## C3H12AlN (R3m)
r2SCAN results
computed lowest direct band-gap energy E_dir: 6.004 eV

## ZrPuN2Te (P21/m)
r2SCAN results
Zr–N nearest-neighbor distance: 2.11 Å
Pu–N nearest-neighbor distance: 2.23 Å
Zr–Te nearest-neighbor distance: 3.07 Å

## orthorhombic perovskite CaCsI3
r2SCAN+rVV10 results
ω_max: 204 cm-1
highest long-wavelength LO phonon frequency ωLO: 204 cm-1
phonon band center: 79 cm-1
TD derived from the average phonon frequency: 151 K
largest frequency gap in the phonon band structure: 48 cm-1
zero-point energy (ZPE): 14.7 meV/atom

## P2-type CoNaO2
mBEEF results
computed lowest direct band-gap energy E_dir: 2.171 eV